{"formula": "Cu2CrS4", "sg": "P-42m", "xc": "r2SCAN+rVV10", "electron eff. mass (ab plane) [m_0]": 3.0, "electron effective mass me* along the c direction [m_0]": 2.0}
{"formula": "ScGaF6", "sg": "Fm-3m", "case": "electrons in the conduction band", "xc": "r2SCAN with spin–orbit coupling", "remark": "The electrons are so heavy that they may hop rather than move in bands, which the calculation assumes", "peak thermoelectric power factor per relaxation time at room temperature [×10¹⁰ W/(m K² s)]": 7.7, "peak thermoelectric power factor per relaxation time at 600 K [×10¹⁰ W/(m K² s)]": 6.0, "peak thermoelectric power factor per relaxation time at 900 K [×10¹⁰ W/(m K² s)]": 5.5}
{"formula": "BiSbIn2O6", "sg": "Pmn21", "case": "+2% uniaxial deformation along [001]", "xc": "DD-RSH-CAM+SOC", "theoretical lowest direct bandgap [eV]": 3.514}
{"formula": "Cu6TaNbSe8", "sg": "F-43m", "case": "F on Se's site, site 16e at 0.12 0.12 0.12, in the growth that favours it most", "xc": "r2SCAN with HSE06 band edges", "defect formation energy ΔHD,q (q = +1, EF = EV) [eV]": 1.00, "defect formation energy ΔHD,q (q = -1, EF = EV) [eV]": 4.82}
{"formula": "Hf2BN", "sg": "P63/mmc", "xc": "r²SCAN", "heat of formation [eV atom⁻¹]": -1.37}
{"formula": "MgHfZn17", "sg": "R3m", "xc": "r²SCAN", "average interband contribution to Im(ε) in the 800–2500 nm range": 68}
{"formula": "Tm5Zn2Te2(100) slab", "sg": "Cmce", "xc": "r2SCAN+rVV10", "surface energy [J/m²]": 0.63}
{"formula": "Ag2MgSnS4", "sg": "P-42m", "case": "Al-on-Mg substitution (Al_Mg), in the growth environment that most promotes this defect", "xc": "r2SCAN with HSE06 band edges", "remark": "further charges may be stable", "formation energy with the Fermi level at midgap [eV]": 0.36}